| formula | space group | theory | remark | result |
|---|---|---|---|---|
| orthorhombic GeS | - | DFT-r2SCAN | - | total magnetic moment 0.00 μB per formula unit |
| C3NTi2W2 | Fmm2 | DFT-PBE | another spin order may be lower | total spin moment 0.55 μB per formula unit |
| CeHg3Cd2Zn | Fmm2 | DFT-PBE | - | magnetic moment 0.00 μB/formula unit |
| thorium indium telluride Th2In5Te2 | I4/mmm | r2SCAN+rVV10 | - | total spin moment per formula unit 0.00 μB |
| ClNiO3Sr2 | P4/nmm | DFT-r2SCAN | the magnetic order is undecided | total magnetic moment per formula unit 1.00 μB |
| CaAg | Pm-3m | DFT-r2SCAN | - | net magnetic moment per formula unit 0.00 μB |
| Mn-Pt-Al compound MnPtAl | P-62m | DFT-r2SCAN | - | magnetic moment 3.97 μB/formula unit |
| Zr2SiN4 | I41/amd | DFT-r2SCAN | - | total magnetic moment 0.00 μB/formula unit |
| ZrAsP | Pnma | DFT-r2SCAN | - | magnetic moment 0.00 μB/formula unit |
| C6N6PtZn | Fm-3m | DFT-r2SCAN | - | total magnetic moment 0.00 μB per formula unit |
| Ti-Ir-Co-Ru compound TiIrCoRu | F-43m | DFT-r2SCAN | another spin order may be lower | net magnetic moment 4.03 μB/formula unit |
| lutetium silver gold oxide LuAgAu2O4 | P-1 | vdW-DF3-opt2 | - | net moment 0.00 μB per formula unit |
| Sr-Ir-Sn compound Sr2Ir2Sn | C2/c | r2SCAN+rVV10 | - | magnetic moment per formula unit 0.00 μB |
| palladium gallium sulfide Pd6Ga2S9 | F222 | DFT-r2SCAN | - | net moment 0.00 μB/formula unit |
| MgV2O5 | Cmcm | LAK | other calculations of this phase find no net moment | total spin moment 2.0 μB/formula unit |
| Sr-Pd-Sn compound SrPdSn3 | I4mm | r2SCAN+rVV10 | - | net magnetic moment 0.00 μB per formula unit |
| scandium rhodium boride ScRhB | P-62m | DFT-r2SCAN | - | net moment 0.00 μB/formula unit |
| cubic perovskite BaO3Ru | Pm-3m | DFT-PBEsol | - | total magnetic moment per formula unit 1.49 μB |
| Rb2NbBr5Cl | I4mm | r2SCAN+rVV10 | - | magnetic moment 0.00 μB/formula unit |
| double perovskite Ba2NiO6W | - | r2SCAN+U | - | total spin moment per formula unit 0.00 μB |
| lithium cerium antimonide Li3CeSb2 | P-3m1 | DFT-r2SCAN | other calculations of this phase find no net moment | net magnetic moment 1.00 μB per formula unit |
| BaNiP2Si | I-4m2 | DFT-r2SCAN | - | net magnetic moment per formula unit 0.00 μB |
| CsLaCdTe3 | Cmcm | r2SCAN+rVV10 | - | magnetic moment per formula unit 0.00 μB |
| Mn-Fe compound MnFe5 | P2/m | MS-PBEl | another spin order may be lower | magnetic moment per formula unit 11.49 μB |